r2SCAN run on orthorhombic Ir3Co13 [Cmm2, orthorhombic] (remark: another spin order may be lower) finished: magnetic moment per formula unit = 24.65 μB
r2SCAN+rVV10 run on BaAs2Se4 [P21/c] finished: magnetic moment per formula unit = 0.00 μB
r2SCAN+rVV10 run on Sn2MoO7 [P21/c] finished: magnetic moment per formula unit = 0.00 μB
PBE run on K2MgMnF6 [C2/m] (remark: another spin order may be lower) finished: magnetic moment per formula unit = 5.0 μB
PBE run on Y3ZrFe14B6 [P6/mmm] (remark: another spin order may be lower) finished: magnetic moment per formula unit = 21.41 μB
r2SCAN run on triclinic K2Pt3TiCl12 [P-1, triclinic] finished: magnetic moment per formula unit = 0.00 μB
HSE06 run on cubic Ac3Al5O12 [Ia-3d, cubic] finished: magnetic moment per formula unit = 0.00 μB
r2SCAN run on rhombohedral EuCdPH [R-3m, rhombohedral] finished: magnetic moment per formula unit = 7.0 μB
B3LYP run on C15 HfZn2 [Fd-3m] finished: magnetic moment per formula unit = 0.97 μB
r2SCANh run on mullite-type Bi2Ga4O9 finished: magnetic moment per formula unit = 0.00 μB
r2SCAN run on μ-Nb7Ni6 finished: magnetic moment per formula unit = 1.11 μB
r2SCAN+rVV10 run on CdZnBe2Te4 [P21] finished: magnetic moment per formula unit = 0.00 μB
r2SCAN run on rhombohedral Ag4MnNi3O8 [R-3m, rhombohedral] finished: magnetic moment per formula unit = 6.99 μB
PBEsol run on Zr2OsPdAs2 [P21/m] finished: magnetic moment per formula unit = 0.00 μB
r2SCAN run on cubic Sc6Ga2N [Fm-3m, cubic] (remark: the magnetic order is undecided) finished: magnetic moment per formula unit = 1.11 μB
rev-vdW-DF2 run on BiTeI [R-3m] finished: magnetic moment per formula unit = 0.00 μB